Cu3Au-type MnNi<sub>3</sub> by WC -> total magnetic moment 4.64 μB per formula unit
Fe3Co2Ni [Cmmm] by r²SCAN+rVV10 (remark: another spin order may be lower) -> total magnetic moment 13.35 μB per formula unit
monoclinic Ca1 Na1 Nb1 O6 Zr1 [P2<sub>1</sub>] by DFT (r2SCAN) -> total magnetic moment 0.00 μB per formula unit
orthorhombic Na1 O8 W3 [Amm2] by DFT (r2SCAN) -> total magnetic moment 0.00 μB per formula unit
cubic Fe1 O6 Sb1 Sr2 [Fm-3m] by r²SCAN+rVV10 -> total magnetic moment 0.00 μB per formula unit
CuBSeS [Cc] by DFT (r2SCAN) -> total magnetic moment 0.00 μB per formula unit
ZnBr2 [P3121] by DFT (r2SCAN) -> total magnetic moment 0.00 μB per formula unit
rhombohedral Lu1 O6 Sc2 Ti1 [R32] by SCAN (remark: another spin order may be lower) -> total magnetic moment 1.0 μB per formula unit
inverse spinel nickel ferrite [Imma] by PBE+U -> total magnetic moment 2.00 μB per formula unit
cubic Bi<sub>2</sub>Ti<sub>2</sub>O<sub>7</sub> (bismuth pyrotitanate) [Fd-3m] by hybrid DFT (HSE06) -> total magnetic moment 0.00 μB per formula unit
monoclinic As3 Sr2 Zn2 [C2/m] by DFT (r2SCAN) -> total magnetic moment 0.00 μB per formula unit
skutterudite rhodium triantimonide by OFR2 -> total magnetic moment 0.00 μB per formula unit